DFT results

[HSE06 hybrid DFT] B₃Ba₅KO₉Te (I4/mcm): unit-cell volume = 2786 Å³, number of formula units Z = 8, volume per atom = 18.33 Å³
[r2SCAN meta-GGA] intermetallic Y₂Au₃InAl₄ (P4̄m2): unit cell volume = 199.9 Å³, number of atoms in the cell = 10
[r2SCAN meta-GGA] lithium titanium technetium oxide Li₂Ti₂Tc₂O₉ (P3̄c1): unit cell volume (Z = 2) = 306.6 Å³
[HSEsol] intermetallic V₄NiZn (P4/mmm): conventional cell volume (6 atoms) = 74.08 Å³, volume per atom = 12.35 Å³
[PET-OMAD-S (machine-learned potential)] tungsten molybdenum sulfide W₂MoS₉ (Cmmm): unit cell volume (24 atoms) = 647.6 Å³
[Stillinger-Weber (force field)] SSeTeZn₃ (P3m1): unit-cell volume (6 atoms) = 143.4 Å³
[r2SCAN meta-GGA] Co2PtNi (I4/mmm): unit cell volume = 96.30 Å³, number of formula units Z = 2
[rev-vdW-DF2] magnesium yttrium oxide MgY₃O (Pm3̄m): conventional cell volume (Z = 1) = 110.8 Å³, volume per atom = 22.15 Å³